{"compound": "beta-quartz SiO2", "method": "AM05", "cell volume [Å³]": 124.4, "number of formula units Z": 3}
{"compound": "TaVCo6", "space_group": "Cmmm", "method": "SevenNet-0 (machine-learned potential)", "conventional cell volume [Å³]": 184.3, "number of atoms in the cell": 16}
{"compound": "Ge2NbN4", "space_group": "#194", "method": "r2SCAN meta-GGA", "cell volume (14 atoms) [Å³]": 165.3, "volume per atom [Å³]": 11.81}
{"compound": "PtS2", "space_group": "P63mc", "method": "DFT-LDA", "conventional cell volume (Z = 2) [Å³]": 108.1}
{"compound": "Mg2CdO3", "space_group": "#156", "method": "DFT (PBE)", "volume of the conventional unit cell [Å³]": 82.02, "number of formula units Z": 1}
{"compound": "AgMg3Ba2", "space_group": "#166", "method": "DFT (PBEsol)", "conventional cell volume (hexagonal axes) [Å³]": 542.5, "number of formula units Z": 3}
{"compound": "TiHfSi2S8", "space_group": "#119", "method": "r2SCAN meta-GGA", "unit cell volume [Å³]": 483.5, "number of formula units Z": 2, "volume per atom [Å³]": 20.14}
{"compound": "ordered AlSe0.75S0.25", "space_group": "#156", "method": "PET-OMAD-S+D3(BJ) (machine-learned potential)", "cell volume (8 atoms) [Å³]": 180.9}
{"compound": "fcc Kr", "method": "DFT-LDA", "conventional cell volume (4 atoms) [Å³]": 151.2}
{"compound": "Bi3AuGa2", "space_group": "#191", "method": "DFT (PBEsol)", "unit cell volume [Å³]": 148.8, "number of atoms in the cell": 6}
{"compound": "SrO2H2", "space_group": "#62", "method": "PBE0", "cell volume V [Å³]": 236.8, "number of atoms in the cell": 20}
{"compound": "Ga3Pd2", "space_group": "#164", "method": "SG4", "conventional cell volume (5 atoms) [Å³]": 80.12}
{"compound": "Sn2S2SeTe", "space_group": "#156", "method": "PBE+D3(BJ)", "volume of the unit cell [Å³]": 150.0, "number of formula units Z": 1}
{"compound": "Cu2InAlSe3S", "space_group": "P1", "method": "PET-MAD-S 1.6 (machine-learned potential)", "cell volume [Å³]": 177.4, "number of atoms in the cell": 8, "volume per atom [Å³]": 22.18}
{"compound": "Sn4NbTa", "space_group": "#97", "method": "PET-OMat-S (machine-learned potential)", "unit cell volume [Å³]": 274.9, "number of formula units Z": 2, "volume per atom [Å³]": 22.91}
{"compound": "Sn2Si3C4Ge", "space_group": "Imm2", "method": "DFT (PBEsol)", "unit-cell volume [Å³]": 282.7, "number of formula units Z": 2, "volume per atom [Å³]": 14.14}
{"compound": "AlIn4P5", "space_group": "#82", "method": "PET-OMAD-S (machine-learned potential)", "unit cell volume [Å³]": 485.7, "number of formula units Z": 2}
{"compound": "ThMn2Al2", "space_group": "I4/mmm", "method": "r2SCAN meta-GGA", "unit cell volume (10 atoms) [Å³]": 199.0}
{"compound": "Hf2Mo4Ga3C3", "space_group": "C2/c", "method": "r2SCAN meta-GGA", "cell volume (48 atoms) [Å³]": 671.5, "volume per atom [Å³]": 13.99}
{"compound": "Al3BSb4", "space_group": "#38", "method": "r2SCAN meta-GGA", "cell volume [Å³]": 425.1, "number of formula units Z": 2, "volume per atom [Å³]": 26.57}
{"compound": "ZnBi2", "space_group": "P6/mmm", "method": "SevenNet-0 (machine-learned potential)", "remark": "doubtful: it relaxed to a cell whose proportions differ from the given one's by over 8%", "cell volume V [Å³]": 89.43, "number of formula units Z": 1}
{"compound": "AcMg3Sb3", "space_group": "R-3", "method": "r2SCAN+rVV10", "unit cell volume (hexagonal axes, Z = 6) [Å³]": 1352}
{"compound": "ordered Ta0.5Nb0.5C", "space_group": "#74", "method": "MACE-MPA-0 (machine-learned potential)", "cell volume [Å³]": 362.1, "number of atoms in the cell": 32}
{"compound": "alpha-AlH3", "method": "r2SCAN meta-GGA", "unit cell volume (hexagonal axes) [Å³]": 197.5, "number of formula units Z": 6}
{"compound": "anatase HfO2", "method": "DFT-LDA", "unit cell volume [Å³]": 163.3, "number of formula units Z": 4}
{"compound": "ordered Cd0.75Hg0.25Te", "space_group": "#156", "method": "DFT (PBEsol)", "unit cell volume [Å³]": 274.1, "number of atoms in the cell": 8}
{"compound": "NiCo2Pt6Mg3", "space_group": "#12", "method": "MACE-MPA-0 (machine-learned potential)", "unit-cell volume [Å³]": 348.7, "number of formula units Z": 2}
{"compound": "Zn2OSe", "space_group": "I-42d", "method": "r2SCAN meta-GGA", "unit-cell volume (Z = 4) [Å³]": 263.5}
{"compound": "Ga4TaNb3O16", "space_group": "C2", "method": "r2SCAN meta-GGA", "unit cell volume [Å³]": 511.0, "number of atoms in the cell": 48, "volume per atom [Å³]": 10.65}
{"compound": "TiZrHf6N2", "space_group": "#123", "method": "r2SCAN meta-GGA", "unit cell volume [Å³]": 179.0, "number of formula units Z": 1}
{"compound": "PaLaO4", "space_group": "#141", "method": "r2SCAN meta-GGA", "cell volume [Å³]": 336.7, "number of atoms in the cell": 24}
{"compound": "SnPt2Gd", "space_group": "#194", "method": "r2SCAN meta-GGA", "volume of the conventional unit cell (Z = 2) [Å³]": 163.8}